DFT results

[r²SCAN] BaCaRuGaO6 (F-43m) (remark: not the ground state): volume of the unit cell = 483.1 Å³, number of formula units Z = 4
[HSE] MnPd2In (Fm-3m): cell volume = 264.4 Å³, number of formula units Z = 4
[SCAN] B2 RuSi: unit cell volume (2 atoms) = 24.35 Å³
[PET-OMAD-S (machine-learned potential)] Al2InGa3Sb6 (P31m, #157): volume of the unit cell = 355.9 Å³, number of formula units Z = 1, volume per atom = 29.66 Å³
[r²SCAN] Ti3AlC (Pm-3m, #221): cell volume = 72.35 Å³, number of formula units Z = 1
[MACE-MPA-0 (machine-learned potential)] Cs2NaMnH6 (P-3m1, #164): volume of the conventional unit cell = 188.2 Å³, number of formula units Z = 1, volume per atom = 18.82 Å³
[r²SCAN+rVV10] Ga4As2S3 (Cmc21, #36): unit cell volume = 808.6 Å³, number of atoms in the cell = 36
[r²SCAN] TiAl5TaFe2 (Cm, #8): unit cell volume (Z = 2) = 263.9 Å³
[r²SCAN+U+rVV10] MnAu2I4 (I-42m, #121): volume of the unit cell (14 atoms) = 484.7 Å³
[PET-OMat-S (machine-learned potential)] TiFe6Si6 (Cmmm, #65): volume of the conventional unit cell (26 atoms) = 313.2 Å³, volume per atom = 12.05 Å³
[PBE+U] Rb2LaV2O7 (P-1, #2): unit-cell volume (Z = 2) = 344.6 Å³
[GGA-PBEsol] AgCu2SbS4 (I-42m): volume of the unit cell (Z = 2) = 324.0 Å³
[GGA-PBEsol] AgAl6 (R-3, #148): unit cell volume (hexagonal axes, Z = 3) = 342.9 Å³
[r²SCAN] ordered Rb2Se0.5Te0.5 (R-3m, #166): unit cell volume (hexagonal axes, 18 atoms) = 858.7 Å³, volume per atom = 47.70 Å³
[GGA-PBE] Ta3W2Cr3N4 (P4mm, #99): unit cell volume (Z = 1) = 137.3 Å³, volume per atom = 11.44 Å³
[MACE-MPA-0 (machine-learned potential)] Hg4SnSe5 (I4/mmm, #139): unit-cell volume (Z = 2) = 504.4 Å³
[PET-OMat-S (machine-learned potential)] Mg3HgTe4 (P-43m, #215): unit-cell volume = 280.9 Å³, number of formula units Z = 1
[HSE03] Sc3Pd2Ag (P4/mmm): unit cell volume = 112.7 Å³, number of atoms in the cell = 6
[GGA-PBE] D022 TaPd3: volume of the conventional unit cell (Z = 2) = 124.3 Å³
[PET-OMat-S (machine-learned potential)] La2Ni3PdAs4 (C222, #21): cell volume V = 361.3 Å³, number of formula units Z = 2
[PBE+U] RbFeBO3 (P212121, #19): unit-cell volume (24 atoms) = 367.0 Å³, volume per atom = 15.29 Å³
[r²SCAN] Ga5P3Se3 (Pmm2, #25): unit cell volume (Z = 1) = 246.3 Å³
[SCAN] K2Li2HfSe4 (C2/m): unit cell volume = 431.3 Å³, number of formula units Z = 2, volume per atom = 23.96 Å³
[GGA-PBEsol] wurtzite ZnO (P63mc): unit cell volume = 47.16 Å³, number of atoms in the cell = 4